Simulation summary

## Li$_{2}$InGaS$_{3}$Se [P1, triclinic]
hybrid DFT (HSE06) results
remark: doubtful: it includes the strain energy of another functional's geometry
energy of mixing from Li2In2S3Se and Li2Ga2S3Se in the C2 structure: 1.330 meV/atom